We ran DFT-PBEsol on MoTiCa₂O₆ (space group P4/mmm, tetragonal) and found that its conventional cell volume is 116.3 Å³ and its number of atoms in the cell is 10. We ran DFT (r2SCAN) on La4Zr3O12 (space group P-1) and found that its conventional cell volume (38 atoms) is 562.0 Å³ and its volume per atom is 14.79 Å³. When Si₇C (space group P4̄m2, tetragonal) is calculated with DFT-PBEsol, the conventional cell volume is 137.8 Å³ and the number of atoms in the cell is 8. When TiZrBa₂O₆ (space group Fm3̄m, cubic) is calculated with DFT-PBEsol, the conventional cell volume (40 atoms) is 544.6 Å³. We ran MACE-MPA-0 (machine-learned potential) on calcium zirconate (space group R3̄c, rhombohedral) and found that its conventional cell volume (hexagonal axes) is 408.9 Å³, its number of atoms in the cell is 30 and its volume per atom is 13.63 Å³. When ZnPtMg (space group F4̄3m, cubic) is calculated with DFT-PBEsol, the conventional cell volume (12 atoms) is 219.3 Å³. We ran DFT (r2SCAN) on Pb3Ta4O13 (space group R3m) and found that its conventional cell volume (hexagonal axes) is 889.2 Å³ and its number of atoms in the cell is 60. We ran DFT-PBEsol on T1-phase sodium niobate and found that its conventional cell volume is 470.8 Å³ and its number of atoms in the cell is 40. We ran DFT (r2SCAN) on Sr₂H₃Cl (space group P3̄m1, trigonal) and found that its conventional cell volume (6 atoms) is 101.7 Å³ and its volume per atom is 16.95 Å³. We ran PET-OMat-S (machine-learned potential) on IrRu₄W (space group Amm2, orthorhombic) and found that its conventional cell volume is 171.0 Å³, its number of formula units Z is 2 and its volume per atom is 14.25 Å³. We ran hybrid DFT (HSE06) on DyNaS₂ (space group R3̄m, rhombohedral) and found that its conventional cell volume (hexagonal axes, 12 atoms) is 272.4 Å³. We ran EAM (force field) on CoPdNi3 (space group Imm2) and found that its conventional cell volume is 118.7 Å³ and its number of formula units Z is 2. When Bi₃SbSe₃Te₃ (space group Cm, monoclinic) is calculated with DFT (r2SCAN), the conventional cell volume (20 atoms) is 655.1 Å³ and the volume per atom is 32.76 Å³. When YTa4B4 (space group Immm) is calculated with DFT-PBE, the conventional cell volume is 239.6 Å³, the number of formula units Z is 2 and the volume per atom is 13.31 Å³. When Mn4BC (space group P4/mbm) is calculated with hybrid DFT (HSE06), the conventional cell volume is 197.3 Å³ and the number of atoms in the cell is 24. We ran DFT (r2SCAN) on Ta₂CN (space group P6₃/mmc, hexagonal) and found that its conventional cell volume is 87.36 Å³ and its number of formula units Z is 2. We ran PET-OMat-S (machine-learned potential) on Au₂SiP₂ (space group Cmcm, orthorhombic) and found that its conventional cell volume (20 atoms) is 400.3 Å³. We ran DFT-PBEsol on FeSi2 (space group Fmmm) and found that its conventional cell volume (Z = 8) is 288.8 Å³. When MoTl₂NaF₆ (space group Fm3̄m, cubic) is calculated with r2SCAN+U, the conventional cell volume is 639.6 Å³ and the number of formula units Z is 4. When Ru₁₂Sc₂P₇ (space group P6̄, hexagonal) is calculated with DFT (r2SCAN), the conventional cell volume is 290.6 Å³ and the number of formula units Z is 1. We ran DFT (r2SCAN) on ZnCo₂Ti₈C₈ (space group I4/mmm, tetragonal) and found that its conventional cell volume is 398.6 Å³, its number of formula units Z is 2 and its volume per atom is 10.49 Å³. When Ga₂In₂Se₃Te (space group Fmm2, orthorhombic) is calculated with MACE-MPA-0 (machine-learned potential), the conventional cell volume (32 atoms) is 909.9 Å³. We ran r2SCAN+rVV10 on ScGe₃Te₆ (space group P2₁/m, monoclinic) and found that its conventional cell volume is 583.8 Å³ and its number of atoms in the cell is 20. We ran hybrid DFT (HSE06) on TaW5 (space group Cmmm) and found that its conventional cell volume is 193.2 Å³ and its number of formula units Z is 2. We ran hybrid DFT (HSE06) on BiGa₂SbS₄ (space group P2, monoclinic) and found that its conventional cell volume is 176.8 Å³ and its number of formula units Z is 1. We ran PET-OMat-S (machine-learned potential) on Al₂RhW (space group Cmmm, orthorhombic) (remark: doubtful: it relaxed to a cell whose proportions differ from the given one's by over 8%) and found that its conventional cell volume is 115.9 Å³ and its number of atoms in the cell is 8. When Ca₄NSbTe (space group Cmcm, orthorhombic) is calculated with DFT (r2SCAN), the conventional cell volume (28 atoms) is 730.0 Å³ and the volume per atom is 26.07 Å³. We ran DFT (r2SCAN) on Au₂CoFe₆ (space group I4/mmm, tetragonal) and found that its conventional cell volume is 234.9 Å³, its number of atoms in the cell is 18 and its volume per atom is 13.05 Å³. We ran PET-OMAD-S (machine-learned potential) on InGaAl2Sb4 (space group P-4m2) and found that its conventional cell volume is 242.1 Å³ and its number of formula units Z is 1. We ran r2SCAN+rVV10 on AgCs₂Se₆ (space group P1̄, triclinic) and found that its conventional cell volume is 296.9 Å³ and its number of formula units Z is 1. We ran DFT (r2SCAN) on MgHg3Se3Te (space group Pmm2) and found that its conventional cell volume (8 atoms) is 240.8 Å³. When Nb₄TiTe₈ (space group P6₃/mmc, hexagonal) is calculated with r2SCAN+rVV10, the conventional cell volume is 665.9 Å³ and the number of atoms in the cell is 26.